Compound  Symmetry  Method  Remark  Result
In3AlAsP3  No. 25  PET-OMAD-S (machine-learned potential)  -  Γ-point frequency of the computational cell's topmost phonon branch 398.2 cm^-1; E_mix (ref. In3AlP4 and In3AlAs4, both Pmm2) 4.205 meV per atom
SnSi3S8  P-4  r2SCAN  -  Γ-point frequency of the computational cell's topmost phonon branch 569.3 cm^-1; E_mix (ref. SiS2 and SnS2, both I-42d) -1.842 meV per atom
Cs2KInCl6  No. 148  PET-OMAD-S (machine-learned potential)  -  Γ-point frequency of the computational cell's topmost phonon branch 275.4 cm^-1
tetragonal H4NBr  -  SevenNet-l3i5+D3(BJ) (machine-learned potential)  -  Γ-point frequency of the computational cell's topmost phonon branch 3135 cm^-1
SiGe3C6  No. 8  PBEsol  -  Γ-point frequency of the computational cell's topmost phonon branch 923.0 cm^-1
Cs2NaAsBr5Cl  No. 107  HSE06  -  Γ-point frequency of the computational cell's topmost phonon branch 204.5 cm^-1; E_mix (ref. Cs2NaAsBr6 and Cs2NaAsCl6, both Fm-3m) 2.051 meV per atom
RbCdIrI3BrCl2  No. 1  HSE06  -  Γ-point frequency of the computational cell's topmost phonon branch 313.3 cm^-1; E_mix (ref. RbCdIrBr4Cl2 and RbCdIrI4Cl2, both C2) 0.672 meV per atom
KBaBi  No. 216  r²SCAN+D4  -  Γ-point frequency of the computational cell's topmost phonon branch 111.5 cm^-1
LaCeNi2O6  No. 155  r2SCAN  doubtful: the cells may be in different spin or electronic states, so their differences needn't come from the stated change  Γ-point frequency of the computational cell's topmost phonon branch 574.7 cm^-1